Calculated properties

According to SOGGA, U3Fe2PtGa3 (P-6) (remark: another spin order may be lower) has a magnetic moment per formula unit of 2.46 μB.
At the r²SCAN+rVV10 level, potassium sulfite (P-3m1) shows a magnetic moment per formula unit of 0.00 μB.
According to r²SCAN+rVV10, Sr9In2As6Te3 (Pmmn) has a magnetic moment per formula unit of 0.00 μB.
According to r2SCAN, Lu3Ge2Si2 (Immm) has a magnetic moment per formula unit of 0.00 μB.
At the r²SCAN+rVV10 level, Ag3Sn2 (Cmce) shows a magnetic moment per formula unit of 0.00 μB.
At the r2SCAN level, Ni7Pd3 (C2/m) shows a magnetic moment per formula unit of 6.65 μB.
According to r²SCAN+rVV10, K2ReI2Cl4 (I4/mmm) has a magnetic moment per formula unit of 0.00 μB.
At the r2SCAN level, LuTi2B4C (R-3m) shows a magnetic moment per formula unit of 0.00 μB.
At the r2SCAN level, VPd2Ag (P4/mmm) shows a magnetic moment per formula unit of 0.00 μB.
At the r²SCAN+U level, AgMn2PaO6 (R3) shows a magnetic moment per formula unit of 8.0 μB.
According to LAK, WVF6Cl2 (Fm-3m) (remark: another spin order may be lower) has a magnetic moment per formula unit of 3.04 μB.
At the r2SCAN level, Tl2WO6 (Pbcn) shows a magnetic moment per formula unit of 0.00 μB.
At the PBE level, NaSmSe2 (Fd-3m) (remark: 4f moments left out) shows a magnetic moment per formula unit of 0.00 μB.
According to r2SCAN, ThUPt4 (P4/nmm) has a magnetic moment per formula unit of 0.00 μB.
At the r²SCAN+rVV10 level, zinc orthotitanate (R-3) shows a magnetic moment per formula unit of 0.00 μB.
At the HSEsol level, Y6AlCr2N3 (C2/m) (remark: not the ground state) shows a magnetic moment per formula unit of 8.53 μB.
According to r2SCAN, CuAg3Au2 (C2/m) has a magnetic moment per formula unit of 0.00 μB.
At the N12 level, CoNi3Cu3 (I4mm) (remark: another spin order may be lower) shows a magnetic moment per formula unit of 2.75 μB.
According to r2SCAN, CuCo2Se2 (I4/mmm) (remark: the magnetic order is undecided) has a magnetic moment per formula unit of 0.00 μB.
According to LDA, Co2Pd2Ni3 (Cm) (remark: another spin order may be lower) has a magnetic moment per formula unit of 6.20 μB.
At the mBEEF level, Ru5Al2 (R-3m) (remark: another spin order may be lower) shows a magnetic moment per formula unit of 2.03 μB.
According to r2SCAN, InGaTe2 (P-3m1) has a magnetic moment per formula unit of 0.00 μB.
At the r²SCAN+rVV10 level, Pd2SeS (P2/m) shows a magnetic moment per formula unit of 0.00 μB.
At the PBE+U level, gallium vanadate (P3121) shows a magnetic moment per formula unit of 0.00 μB.